Computed values

PdMg<sub>3</sub>Sr [P2<sub>1</sub>/m]
functional: DFT-r2SCAN
small-sphere absorption in water over the 400–700 nm range: 30 μm²/μm³
small-sphere absorption in water over the 700–1350 nm range: 3.1 μm²/μm³